With r²SCAN, we obtain for Sc2HfGa [P-3m1] a shear modulus G of 47 GPa and a Young's modulus of elasticity of 118 GPa.

Calculations on Sr2Te2S5 [P-1] with r²SCAN+rVV10 yield a shear modulus G of 13.2 GPa, a Young's modulus of elasticity of 34.8 GPa, a lateral contraction ratio ν of 0.32, a ρ of 3.97 g/cm3, an inverse volume compressibility of 30.2 GPa and a universal anisotropic index of 3.6.

With r²SCAN, we obtain for tetragonal La3Ni2N3 [I4/mmm] a shear modulus G of 51 GPa and a Young's modulus of elasticity of 135 GPa.

With r²SCAN+rVV10, we obtain for hexagonal CsNbTe2 [P63/mmc] a shear modulus G of 31 GPa and a Young's modulus of elasticity of 75 GPa.

With r²SCAN, we obtain for tetragonal Co3ZnGa2 [P4/mmm] a shear modulus G of 92.2 GPa, a Young's modulus of elasticity of 230 GPa, a lateral contraction ratio ν of 0.25, a ρ of 9.01 g/cm3, an inverse volume compressibility of 153 GPa and a universal anisotropic index of 0.76.

With r²SCAN+U, we obtain for orthorhombic ScW12Mo11O48 [Cmmm] a shear modulus G of 99 GPa and a Young's modulus of elasticity of 261 GPa.

Calculations on rhombohedral Sr3Mg7Ag2 [R-3m] with r²SCAN yield a shear modulus G of 16.9 GPa, a Young's modulus of elasticity of 43.1 GPa, a lateral contraction ratio ν of 0.28, a ρ of 3.22 g/cm3, an inverse volume compressibility of 32.1 GPa and a universal anisotropic index of 0.08.

Calculations on rhombohedral Ba4SrIn2 [R-3m] with r²SCAN yield a shear modulus G of 8.3 GPa, a Young's modulus of elasticity of 21.4 GPa, a lateral contraction ratio ν of 0.29, a ρ of 4.55 g/cm3, an inverse volume compressibility of 16.9 GPa and a universal anisotropic index of 1.0.

With r²SCAN, we obtain for tetragonal InNb4O5F [P4/mmm] a shear modulus G of 86.1 GPa, a Young's modulus of elasticity of 219 GPa, a lateral contraction ratio ν of 0.27, a ρ of 6.59 g/cm3, an inverse volume compressibility of 149 GPa and a universal anisotropic index of 1.7.

With r²SCAN, we obtain for orthorhombic Na2ZnAlF7 [Imma] a shear modulus G of 37.8 GPa, a Young's modulus of elasticity of 96.3 GPa, a lateral contraction ratio ν of 0.27, a ρ of 3.44 g/cm3, an inverse volume compressibility of 70.3 GPa and a universal anisotropic index of 0.16.

With r²SCAN+rVV10, we obtain for monoclinic BaP3 [C2/m] a shear modulus G of 26.9 GPa, a Young's modulus of elasticity of 68.0 GPa, a lateral contraction ratio ν of 0.27, a ρ of 3.89 g/cm3, an inverse volume compressibility of 47.6 GPa and a universal anisotropic index of 0.21.

Calculations on Y3Sc3IrGe2 [Amm2] with r²SCAN yield a shear modulus G of 50.3 GPa, a Young's modulus of elasticity of 126 GPa, a lateral contraction ratio ν of 0.25, a ρ of 5.97 g/cm3, an inverse volume compressibility of 84.7 GPa and a universal anisotropic index of 0.36.